First-principles data

r2SCAN predicts that Li3LuSb2 (P-3m1, No. 164) has a Lu 5d PDOS per atom integrated over occupied states of 2.0, a Lu 4f PDOS per atom integrated over occupied states of 14, a centroid of the occupied Lu 4f PDOS (E$_{VBM}$ = 0) of -6.16 eV, a Sb 5s PDOS per atom integrated over occupied states of 1.6, a centroid of the occupied Sb 5s PDOS (E$_{VBM}$ = 0) of -9.72 eV and a Sb 5p PDOS per atom integrated over occupied states of 4.4.

r2SCAN predicts that Y$_4$Rh$_2$InGe$_4$ (C2/m, monoclinic) has an In 5p PDOS per atom integrated over occupied states of 2.1, an E$_F$-referenced center of mass of the occupied In 5p partial DOS of -2.82 eV, a Ge 4s PDOS per atom integrated over occupied states of 1.3, an E$_F$-referenced center of mass of the occupied Ge 4s partial DOS of -9.08 eV, a Ge 4p PDOS per atom integrated over occupied states of 2.9 and an E$_F$-referenced center of mass of the occupied Ge 4p partial DOS of -3.07 eV.

r2SCAN+rVV10 predicts that CsAlTe$_3$ (P2$_1$/c, monoclinic) has a Cs 5p PDOS per atom integrated over occupied states of 6.0, a centroid of the occupied Cs 5p PDOS (E$_{VBM}$ = 0) of -8.66 eV, an Al 3p PDOS per atom integrated over occupied states of 1.9, a Te 5s PDOS per atom integrated over occupied states of 1.8, a centroid of the occupied Te 5s PDOS (E$_{VBM}$ = 0) of -10.73 eV and a Te 5p PDOS per atom integrated over occupied states of 4.5.

r2SCAN predicts that TiOsGe (Ima2, orthorhombic) has a Ge 4p PDOS per atom integrated over occupied states of 3.1 and an E$_F$-referenced center of mass of the occupied Ge 4p partial DOS of -4.27 eV.